DFT results

Formula & Symmetry & Method & Result \\
\hline
AcNa₂PaSe₄ & P2/m, no. 10 & r²SCAN+rVV10 & electrons per atom (filled shells, Se 4p) 4.7; band centre from the Fermi level (filled shells, Se 4p) -3.82 eV \\
FeRuTiV & P4mm, no. 99 & r2SCAN meta-GGA & electrons per atom (filled shells, Ti 3d) 2.9; band centre from the Fermi level (filled shells, Ti 3d) -2.43 eV; electrons per atom (filled shells, V 3d) 3.8; band centre from the Fermi level (filled shells, V 3d) -2.56 eV; electrons per atom (filled shells, Fe 3d) 6.8; band centre from the Fermi level (filled shells, Fe 3d) -2.44 eV \\